Computed values

[r2SCAN+D3(BJ)] ordered GaSe0.5S0.5 (R3m), (0001) in-plane biaxial strain of -1%: ε_⊥ (normal to the (0001) plane) = 0.676 %
[r2SCAN+U] CaMg30CrO32 (P4/mmm): density-of-states mass of conduction electrons = 8.6 m_0, effective DOS N_c (T = 300 K) = 6.3e+20 cm^-3, energy separation to the next conduction band of the same spin = 0.05 eV, energy distance to the bottom of the conduction band of opposite spin = 0.09 eV, hole eff. mass = 34 m_0, m*_DOS,h = 8.5 m_0
[DFT-r2SCAN] Na3MnSb2Se6 (C2/m): Mn spin moment magnitude (with SOC) = 4.39 μB, total spin mag. moment incl. SO coupling = 4.41 μB per formula unit
[HSE06 + SOC] MgRuSn4 (I4/mcm), holes: S at carrier concentration 1e+18 cm⁻³ and T = 900 K = 1 μV K⁻¹, S at carrier concentration 1e+19 cm⁻³ and T = 900 K = 2 μV K⁻¹, S at carrier concentration 1e+20 cm⁻³ and T = 900 K = 3 μV K⁻¹, S at carrier concentration 1e+21 cm⁻³ and T = 900 K = 12 μV K⁻¹
[DFT-r2SCAN] Na3MoO3N (Pmn2_1): bulk modulus B_0 = 45 GPa
[DFT-r2SCAN] BaAg4In2 (I4/mcm): ⟨V_Bader⟩(Ba) = 29.0 Å3, ⟨V_Bader⟩(Ag) = 21.9 Å3, ⟨V_Bader⟩(In) = 24.6 Å3
[r2SCAN shifted to the HSE06 gap] K2ZnPu3O12 (P-1): principal refractive index at 589 nm (32° from b) = 2.16, principal index of refraction at λ = 589 nm with vibration direction 51° from c = 2.21, refractive index n at 47° from [100] (λ = 589 nm) = 2.36
[HSE06 + SOC] BaScF5 (C2/c), hole carriers (remark: The holes are so heavy that they may hop rather than move in bands, which the calculation assumes): S at carrier concentration 1e+18 cm⁻³ and T = 300 K = 802 μV K⁻¹, S at carrier concentration 1e+19 cm⁻³ and T = 300 K = 604 μV K⁻¹, S at carrier concentration 1e+20 cm⁻³ and T = 300 K = 405 μV K⁻¹, S at carrier concentration 1e+21 cm⁻³ and T = 300 K = 208 μV K⁻¹
[DFT-r2SCAN] Ba2Pd6Si (R-3m), (20-25) facet: E_surf = 1.0 J m-2
[DFT-r2SCAN] B0.927Ga0.073As (F-43m), random alloy: E_f = -0.1 eV/atom
[DFT-r2SCAN] HoNiGe2 (Cmcm): zz component of the Ni electric-field-gradient tensor in its principal axis system = -1.15 ×10²¹ V/m², nickel electric field gradient (EFG) asymmetry parameter = 0.06, magnitude of C_Q(Ni) = 4.49 MHz, highest Ni NQR frequency = 2.25 MHz
[DFT-r2SCAN] Hg3Cd3SSe5 (P3m1): volume per atom = 29 Å3/atom
[DFT-HSE06] NbMo6 (Fmmm): theoretical bandgap = 0.0 eV
[r2SCAN+rVV10] tetragonal MgF2(110) with a bcc Ta(110) overlayer: minimum atom–atom distance between film and substrate = 2.22 Å, interface dipole potential = 0.608 eV
[DFT-r2SCAN] Hf2ZrPt4Sb4 (I-42m): volume per atom = 23 Å3/atom
[DFT-HSE06] MgFeSb6 (C2/m): theoretical bandgap = 0.0 eV
[DFT-r2SCAN] VW3Cr2 (P4/mmm): average interband dielectric loss factor ε″ over the 800–2500 nm band = 40
[DFT-r2SCAN] KGaP2O7 (P2_1/c): energy above the convex hull = 0.0 meV atom⁻¹, cohesive energy per atom = 5.17 eV/atom, D_calc = 3.32 g/cm3
[r2SCAN with HSE06 band edges] spinel AgIn5S8, S_i center: (+/0) CTL above the VBM = 0.57 eV, (+/0) CTL below the CBM = 0.38 eV
[r2SCAN+rVV10] Cd5OS4 (I-4): D_calc = 5.13 g/cm3, formation energy with respect to competing phases = 43 meV atom⁻¹, cohesive energy per atom = 3.01 eV/atom
[DFT-r2SCAN] RhIrAl2 (P4/mmm): imaginary part of the dielectric constant due to interband transitions at 0.5 eV = 18, imaginary part of the dielectric constant due to interband transitions at 0.75 eV = 24, imaginary part of the dielectric constant due to interband transitions at 1 eV = 27, imaginary part of the dielectric constant due to interband transitions at 1.25 eV = 25, imaginary part of the dielectric constant due to interband transitions at 1.5 eV = 18, imaginary part of the dielectric constant due to interband transitions at 2 eV = 13
[DFT-PBEsol] PbMn2Cl6 (P-31m), (11-20) surface, 6.4 Å film: E_vac − E_VBM = 6.0 eV
[DFT-HSE06] 1T-ZrS2, Ta_Zr center: (+/0) CTL above the VBM = 1.41 eV, (+/0) CTL below the CBM = 0.31 eV
[DFT-r2SCAN] PdPb2 (I4/mcm): N(E_F) = 0.50 per eV per atom